r2SCAN+rVV10, harmonic run on AgS2 (space group Pa-3) finished: phonon cutoff frequency from r2SCAN = 549 1/cm, lattice vibrational entropy (r2SCAN, T = 298 K) = 102.9 J/(mol K), phonon ω_min (r2SCAN, negative if imaginary, else 0) = 0 1/cm, 1D u_rms(Ag) at 0 K (r2SCAN) = 0.0447 angstrom, average vibrational frequency of Ag (r2SCAN) = 93 1/cm, silver mean force constant ⟨F⟩ calculated with r2SCAN = 68 N/m
r2SCAN+rVV10 run on tetragonal LiBa2Pd4Bi3 (space group No. 115) finished: ΔE_hull = 11 meV/atom, cohesive energy (E_coh) = 3.84 eV per atom, electronic density of states at the Fermi level N(E_F) = 0.44 per eV per atom, bare electronic specific heat coefficient γ = 10.4 mJ/(mol K²), crystallographic density D_x = 8.91 g cm⁻³, formation energy with SOC = -0.657 eV per atom
r2SCAN+rVV10 run on orthorhombic K2LiTiAs2 (space group No. 72) finished: constant-volume heat capacity (Cv, 50 K) = 46.8 J/(mol K), constant-volume heat capacity (Cv, 100 K) = 94.2 J/(mol K), constant-volume heat capacity (Cv, 200 K) = 129.6 J/(mol K), constant-volume heat capacity (Cv, 298 K) = 139.8 J/(mol K), constant-volume heat capacity (Cv, 600 K) = 147.0 J/(mol K), constant-volume heat capacity (Cv, 1000 K) = 148.8 J/(mol K)
r²SCAN run on monoclinic Ag4CdGe2S7 (space group No. 9) finished: constant-volume heat capacity (Cv, 50 K) = 129 J/(mol K), constant-volume heat capacity (Cv, 100 K) = 211 J/(mol K), constant-volume heat capacity (Cv, 200 K) = 294 J/(mol K), constant-volume heat capacity (Cv, 298 K) = 321 J/(mol K), constant-volume heat capacity (Cv, 600 K) = 342 J/(mol K), constant-volume heat capacity (Cv, 1000 K) = 346 J/(mol K)
r²SCAN run on monoclinic Ge5Se4S (space group No. 12) finished: ΔE_hull = 120 meV/atom, cohesive energy (E_coh) = 3.38 eV per atom, electronic density of states at the Fermi level N(E_F) = 0.001 per eV per atom, bare electronic specific heat coefficient γ = 0.02 mJ/(mol K²), crystallographic density D_x = 5.44 g cm⁻³
r²SCAN run on tetragonal MnFeIr4Ga2 (space group No. 123) finished: ΔE_hull = 0.0 meV/atom, cohesive energy (E_coh) = 5.70 eV per atom, electronic density of states at the Fermi level N(E_F) = 0.20 per eV per atom, bare electronic specific heat coefficient γ = 3.76 mJ/(mol K²), crystallographic density D_x = 15.35 g cm⁻³, formation energy with SOC = -0.423 eV per atom
PBEsol+DMFT run on monoclinic Lu2Mo2C3 (space group No. 12) finished: Sommerfeld coefficient γ = 5.313 mJ/(mol K²)
r²SCAN run on Sc4Mg3Sn (space group R-3m) finished: ΔE_hull = 31 meV/atom, cohesive energy (E_coh) = 3.31 eV per atom, electronic density of states at the Fermi level N(E_F) = 0.68 per eV per atom, bare electronic specific heat coefficient γ = 12.88 mJ/(mol K²), crystallographic density D_x = 3.41 g cm⁻³, formation energy with SOC = -0.245 eV per atom
r²SCAN run on monoclinic Ca2AlRhO6 (space group No. 12) finished: ΔE_hull = 36 meV/atom, cohesive energy (E_coh) = 5.45 eV per atom, electronic density of states at the Fermi level N(E_F) = 0.32 per eV per atom, bare electronic specific heat coefficient γ = 7.6 mJ/(mol K²), crystallographic density D_x = 4.75 g cm⁻³
r2SCAN+rVV10 run on Al2SeS2 (space group C2/m) finished: S_vib(50 K) = 12.0 J/(mol K), S_vib(100 K) = 38.5 J/(mol K), S_vib(200 K) = 90.5 J/(mol K), S_vib(298 K) = 131.0 J/(mol K), S_vib(600 K) = 211.5 J/(mol K), S_vib(1000 K) = 273.5 J/(mol K)
r²SCAN run on tetragonal ZrCo2B2 (space group No. 139) finished: ΔE_hull = 25 meV/atom, cohesive energy (E_coh) = 6.12 eV per atom, electronic density of states at the Fermi level N(E_F) = 0.34 per eV per atom, bare electronic specific heat coefficient γ = 4.00 mJ/(mol K²), crystallographic density D_x = 7.50 g cm⁻³
r²SCAN run on monoclinic Sr3CaCu2 (space group No. 12) finished: ΔE_hull = 17 meV/atom, cohesive energy (E_coh) = 2.59 eV per atom, electronic density of states at the Fermi level N(E_F) = 0.66 per eV per atom, bare electronic specific heat coefficient γ = 9.30 mJ/(mol K²), crystallographic density D_x = 3.25 g cm⁻³
PBEsol+DMFT run on orthorhombic MoNiAg2Al6 (space group No. 38), -3% [100] uniaxial strain finished: Sommerfeld coefficient γ = 8.98 mJ/(mol K²)
r²SCAN run on cubic TaMnRuSn (space group No. 216) finished: S_vib(50 K) = 7.2 J/(mol K), S_vib(100 K) = 33.6 J/(mol K), S_vib(200 K) = 84.4 J/(mol K), S_vib(298 K) = 120.0 J/(mol K), S_vib(600 K) = 187.2 J/(mol K), S_vib(1000 K) = 237.6 J/(mol K)
r²SCAN run on rhombohedral Y3Pt8Cu (space group No. 160) finished: ΔE_hull = 48 meV/atom, cohesive energy (E_coh) = 6.10 eV per atom, electronic density of states at the Fermi level N(E_F) = 0.53 per eV per atom, bare electronic specific heat coefficient γ = 14.9 mJ/(mol K²), crystallographic density D_x = 14.43 g cm⁻³, formation energy with SOC = -0.945 eV per atom
r2SCAN+U+rVV10 run on trigonal RbCaMn2Cl8 (space group No. 147) finished: ΔE_hull = 128 meV/atom, electronic density of states at the Fermi level N(E_F) = 0.66 per eV per atom, bare electronic specific heat coefficient γ = 18.6 mJ/(mol K²), crystallographic density D_x = 2.61 g cm⁻³